Computed values

[r²SCAN] B4 Nd1 (P4/mbm, #127): volume of the unit cell = 215.8 Å³, number of formula units Z = 4, volume per atom = 10.79 Å³
[r²SCAN] La1 Lu1 O3 (P-6m2, #187): conventional cell volume = 99.91 Å³, number of formula units Z = 1